Computed values

Task: estimate the PBEsol result for MoWC2 (P-3m1).
Answer: unit cell volume 41.34 Å³ and number of formula units Z 1

Q: What does r2SCAN give for La2Zn6Si3 (P-62m)?
A: The unit cell volume (Z = 1) is 204.2 Å³ and the volume per atom is 18.56 Å³.

Q: What does HSE06 give for the beryllium hydride BeH2 (P3221)?
A: The unit cell volume (9 atoms) is 69.12 Å³.

Q: What does PET-OMat-S (machine-learned potential) give for SnGe3Te4 (Cm)?
A: The unit cell volume is 474.6 Å³ and the number of formula units Z is 2.

Task: estimate the HSEsol result for Mg4As2Te (Fd-3m).
Answer: unit cell volume (56 atoms) 1447 Å³ and volume per atom 25.84 Å³

Q: What does r2SCAN give for the lithium niobium oxide Li5NbO4 (P21/m)?
A: The unit cell volume is 708.0 Å³ and the number of formula units Z is 8.

Q: What does PBE give for In4AlGa3N7P (Pm)?
A: The unit cell volume is 234.2 Å³ and the number of formula units Z is 1.

Q: What does PW91 give for LiZnAlF6 (P312)?
A: The unit cell volume is 94.34 Å³, the number of atoms in the cell is 9 and the volume per atom is 10.48 Å³.

Q: What does SevenNet-l3i5+D3(BJ) (machine-learned potential) give for the scandium vanadium chloride ScVCl8 (P2)?
A: The unit cell volume (Z = 1) is 243.9 Å³ and the volume per atom is 24.39 Å³.

Q: What does r2SCAN give for Cs2Pb2BrCl5 (I4/mmm)?
A: The unit cell volume (20 atoms) is 746.0 Å³ and the volume per atom is 37.30 Å³.

Task: estimate the r2SCAN result for the scandium nickel boride ScNi2B2 (I4/mmm).
Answer: unit cell volume (10 atoms) 101.1 Å³ and volume per atom 10.11 Å³

Task: estimate the PBEsol result for Rb3K2AgSb2 (R-3m).
Answer: unit cell volume (hexagonal axes) 916.3 Å³, number of atoms in the cell 24 and volume per atom 38.18 Å³